First-principles data

formula  symmetry  functional  result
cadmium mercury telluride (CdHg₂Te₃)  C2  LDA  unit cell volume 349.8 Å³; number of atoms in the cell 12; volume per atom 29.15 Å³
silver nickel iron fluoride (AgNiFeF₆)  P4/nmm  r2SCAN+U  unit cell volume (18 atoms) 241.9 Å³; volume per atom 13.44 Å³
LaMnSbO  P4/nmm  r2SCAN  unit cell volume (Z = 2) 173.3 Å³
yttrium gallium nitride (YGa₃N₄)  I4̄2m  r2SCAN+rVV10  unit cell volume (16 atoms) 204.3 Å³
LaCuO3  Pm-3m  r2SCAN+U  unit cell volume 56.85 Å³; number of formula units Z 1; volume per atom 11.37 Å³
barium iron lead nitride (Ba₂FePbN₆)  P4/mmm  PBEsol  unit cell volume (Z = 1) 146.2 Å³
NaHSe  Cc  PBEsol  unit cell volume 293.3 Å³; number of atoms in the cell 12
iron monosilicide  Pm3̄m  r2SCAN  unit cell volume (Z = 1) 20.28 Å³; volume per atom 10.14 Å³
silver bromide  Fm3̄m  LDA  unit cell volume 174.4 Å³; number of atoms in the cell 8; volume per atom 21.80 Å³
MnCu3  Pm-3m  r2SCAN  unit cell volume (4 atoms) 49.56 Å³
molybdenum cobalt tin silicide (Mo₃Co₃Sn₂Si₂)  Pm  r2SCAN+rVV10  unit cell volume 150.8 Å³; number of atoms in the cell 10
Al6Sn5  R-3c  PBEsol  unit cell volume (hexagonal axes) 1629 Å³; number of atoms in the cell 66
Hf2GaN  P63/mmc  AM05  unit cell volume (8 atoms) 120.3 Å³
lead copper fluoride (PbCuF₄)  C2/m  PBEsol  unit cell volume 182.1 Å³; number of atoms in the cell 12
SnSiGe₂  P3m1  r2SCAN  unit cell volume 99.65 Å³; number of formula units Z 1
Ti₂F₃Br₃  Amm2  LDA  unit cell volume (Z = 2) 343.6 Å³